Calculated properties

[PBE0] skutterudite CeP₁₂Ru₄ (remark: in its own antiferromagnetic order): net magnetization = 0.00 μB/atom
[r2SCAN+rVV10] amorphous Si73Ba17Ge10 oxide (remark: a learned potential made the glass): specific mass = 3.12 g/cc
[SevenNet-l3i5 (machine-learned potential)] SSc₂Te in R3̄m, rhombohedral: average volume per atom = 21.7 A^3/atom
[r2SCAN meta-GGA] AsC₂SnV₄ in P6̄m2, hexagonal: reflectivity (450 nm) = 45 %, reflectivity (550 nm) = 50 %, reflectivity (633 nm) = 52 %, reflectivity (650 nm) = 52 %
[r2SCAN meta-GGA] Ba2AgSn6 in P-3m1: first-neighbor distance r(Ag–Sn) = 2.95 Å, first-neighbor distance r(Ba–Sn) = 3.63 Å
[r2SCAN+rVV10] Al₂BiSb in I4̄2d, tetragonal, (110) slab: γ_surf = 0.67 J m-2
[r2SCAN+rVV10] Pa-3 PdAs2(100) on Pm-3m BaSnO3(100): smallest cross-interface atomic separation = 1.84 Å, interface dipole potential step ΔV = 1.09 eV
[r2SCAN meta-GGA] Ga₃GePtRhSc₃ in P6̄, hexagonal: average imaginary part of the interband relative permittivity (800–2500 nm) = 24
[r2SCAN+rVV10] cubic VN (100) deposited on tetragonal Ba₂ZrO₄ (001): smallest cross-interface atomic separation = 2.21 Å, interface dipole potential step ΔV = 2.64 eV
[r2SCAN meta-GGA] AsNdS in Pnma, orthorhombic: principal EFG component V_zz at the As site = -30.9 ×10²¹ V/m², As quadrupolar asymmetry parameter η_Q = 0.23, As NQCC (absolute value) = 233 MHz, As NQR frequency ν_NQR (highest line) = 117 MHz, principal EFG component V_zz at the S site = -2.44 ×10²¹ V/m², S quadrupolar asymmetry parameter η_Q = 0.25
[r2SCAN meta-GGA] Al₄V₂Zr in I4/mmm, tetragonal: imaginary part of the interband dielectric function at 0.5 eV = 49, imaginary part of the interband dielectric function at 0.75 eV = 35, imaginary part of the interband dielectric function at 1 eV = 23, imaginary part of the interband dielectric function at 1.25 eV = 21, imaginary part of the interband dielectric function at 1.5 eV = 26, imaginary part of the interband dielectric function at 2 eV = 24
[r2SCAN meta-GGA] Co₆ScZn₆ in Immm, orthorhombic: Fermi-level DOS projected onto Sc 3d orbitals (per eV per Sc atom) = 0.62, Fermi-level DOS projected onto Co 3d orbitals (per eV per Co atom) = 0.33, Fermi-level DOS projected onto Zn 3d orbitals (per eV per Zn atom) = 0.007